Simulation summary

When Ga4Sb2O9 in Pbam is calculated with DFT (r2SCAN), the bulk modulus is 108 GPa.
When CaRh3ZnGa in P-6m2 is calculated with DFT (r2SCAN), the bulk modulus is 136 GPa.
We ran DFT (r2SCAN) on Sc3S4 in I4/mmm, tetragonal and found that its bulk modulus is 89 GPa.
We ran DFT (r2SCAN) on Ba3LaO4 in I4/mmm and found that its bulk modulus is 86 GPa.
We ran DFT (r2SCAN) on ScZr4TiSi4 in P4/m, tetragonal and found that its bulk modulus is 132 GPa.
When RuPd2NiGe2 in P-4m2 is calculated with DFT (PBEsol), the bulk modulus is 187 GPa.
We ran DFT (r2SCAN) on NiZr2S4 in Cm and found that its bulk modulus is 78 GPa.
We ran DFT (PBEsol) on In3Ga2As4Sb in R3m, rhombohedral and found that its bulk modulus is 55 GPa.
We ran DFT (r2SCAN) on CaSi2O5 in Pbam, orthorhombic and found that its bulk modulus is 207 GPa. Experiment gives CaSi2O5 (titanite A2/a, C2/c) a bulk modulus of 178.2 GPa (isothermal, A2/a phase stable above about 0.2 GPa, K' fixed at 4, high-pressure X-ray diffraction).
When Cs2Sn2Br5Cl in Pmc2_1, orthorhombic is calculated with PET-OMAD-S+D3(BJ) (machine-learned potential), the bulk modulus is 19 GPa.
When chalcopyrite ZnSiN2 is calculated with DFT (PBEsol), the bulk modulus is 212 GPa.
When HfCrGe in P-62m, hexagonal is calculated with DFT (r2SCAN), the bulk modulus is 136 GPa.